Calculated properties

At the HSE03 level, the (1 0 0) face of tetragonal Th2Pd2In intermetallic [P4/mbm] (thickness t = 7.8 Å) (remark: doubtful: it includes the strain energy of another functional's geometry) shows a surface formation energy of 1.51 J/m^2.

According to DFT-PBEsol, the (10-10) hexagonal lithium carbide LiC6 surface [P6/mmm] (thickness t = 7.5 Å) has a surface formation energy of 4.06 J/m^2.